Computed values

MgIn2N2 (R-3m) was studied in AMSET without the carriers' screening of phonons (r²SCAN's bands fitted to HSE06's, with spin-orbit coupling), where its share of polar phonons in the pure crystal's scattering of holes at 300 K equals 60 %, its ratio of the best axis's peak power factor with holes at 300 K by AMSET to the worst axis's at that doping equals 15.8, its peak power factor with holes at 300 K by AMSET along the best axis equals 61.6 μW/(cm K²), its conductivity with 10¹⁹ holes per cm³ at 300 K by AMSET equals 89 S/cm and its mobility with 10¹⁹ holes per cm³ at 300 K by AMSET equals 56 cm²/(V s).